Simulation summary

Calculations on Sr2TaMoO6 (space group I4/m) with r2SCAN+U and HSE06 (remark: has imaginary modes) yield an optical permittivity ε<sub>opt</sub> of 5.06, an index of refraction of 2.25, a birefringence Δn of 0.088, a sub-gap reflectivity R of 0.148, an electronic polarisability of 18.0 Å³ per formula unit and an ω<sub>LO</sub>,max of 748 1/cm.